Calculated properties

LiInS2 (P-3m1) was studied in SevenNet-0 (machine-learned potential), where its conventional cell volume equals 77.50 Å³ and its number of formula units Z equals 1.

YLuTa2O8 (C2) was studied in MACE-MPA-0 (machine-learned potential), where its volume of the conventional unit cell (Z = 2) equals 295.8 Å³.

wurtzite MgTe was studied in MACE-MPA-0 (machine-learned potential), where its cell volume V (Z = 2) equals 137.9 Å³ and its volume per atom equals 34.48 Å³.

CaScPt2Ga2 (P-3m1) was studied in DFT (r2SCAN), where its unit-cell volume (6 atoms) equals 116.0 Å³.

YPd (Pnma) was studied in BEEF-vdW, where its unit cell volume equals 182.5 Å³ and its number of atoms in the cell equals 8.

Within DFT (r2SCAN), ScHf4TaGe4 (Pm) is found to have a unit cell volume (Z = 1) of 184.5 Å³ and a volume per atom of 18.45 Å³.

ScRuSn2 (P42/mnm) was studied in DFT (r2SCAN), where its unit cell volume (16 atoms) equals 351.8 Å³.

Al2AsP (P-4m2) was studied in DFT (PBE), where its conventional cell volume equals 88.60 Å³ and its number of formula units Z equals 1.

Within DFT (r2SCAN), RbVOBrCl3 (P1) is found to have a unit cell volume (7 atoms) of 188.1 Å³.

Within DFT (r2SCAN), CoPd3 (P63/mmc) is found to have a volume of the conventional unit cell of 113.7 Å³ and a number of atoms in the cell of 8.

Ge2NiCl6 (P-3) was studied in DFT (LDA), where its unit-cell volume equals 197.7 Å³ and its number of formula units Z equals 1.

Within MACE-MPA-0 (machine-learned potential), La4IrRh3Au2 (Cm) is found to have a cell volume (Z = 2) of 471.2 Å³.